DFT results

tetragonal BiCu2O4 in I41/a, (211) slab, O termination above BiO, from the bulk band edges; HSE06; surface ionization potential (IP) 6.54 eV
rhombohedral V3MoO6 in R3, (01-12) slab, 2 O termination above VMo, from the bulk band edges; r²SCAN+U; surface ionization potential (IP) 4.26 eV
tetragonal Ag2ZnSiO4 in I-4, (110) slab, a half-occupied layer of AgZn termination above O, from the bulk band edges; r2SCAN; surface ionization potential (IP) 5.84 eV
InAlS2 in C2, (100) surface, 5.0 Å film; optB88-vdW; surface ionization potential (IP) 5.67 eV
orthorhombic CdBeS2 in Pmc21, (010) slab, Cd termination above S, from the bulk band edges; HSE06; surface ionization potential (IP) 6.30 eV
rhombohedral CuBiS2 in R-3m, (11-20) slab, 8.3-Å-thick slab; PBEsol; surface ionization potential (IP) 5.03 eV
orthorhombic BaGa2Sb2 in Pnma, (201) slab, Sb termination above Ba and Ga, from the bulk band edges; r²SCAN+rVV10; surface ionization potential (IP) 3.81 eV
orthorhombic RbLuMgS3 in Cmcm, (010) slab; r2SCAN; surface ionization potential (IP) 3.46 eV
LiGaSi2O6 clinopyroxene in C2/c, (100) slab, O termination above O and Si, from the bulk band edges; r2SCAN; surface ionization potential (IP) 9.26 eV
rhombohedral NiGeO3 in R-3, (0001) slab, Ni termination above 3 O, from the bulk band edges; HSE06; surface ionization potential (IP) 6.42 eV
cubic Cs3TbF6 in Fm-3m, (110) slab, 2 F termination above Cs3TbF2, from the bulk band edges; r2SCAN (remark: 4f levels left out); surface ionization potential (IP) 7.30 eV
orthorhombic Cd3Zn2TeSe4 in Imm2, (152) slab, CdZn2TeSe3 termination above Cd2Se, from the bulk band edges; r²SCAN+rVV10; surface ionization potential (IP) 5.49 eV